Compound  Space group  Theory  Result
As  Imma, no. 74  HSE06+D3(BJ)  conventional cell volume (4 atoms) 79.25 Å³
hydroxyl topaz (Al2SiO6H2)  Pnma, no. 62  vdW-DF3-opt2  conventional cell volume 360.8 Å³; number of atoms in the cell 44
FeNi3  I4/mmm, no. 139  PET-OMat-S (machine-learned potential)  conventional cell volume 87.85 Å³; number of atoms in the cell 8; volume per atom 10.98 Å³
BiSbSTe2  C2/m, no. 12  PBE+D3(BJ)  cell volume (Z = 4) 613.0 Å³; volume per atom 30.65 Å³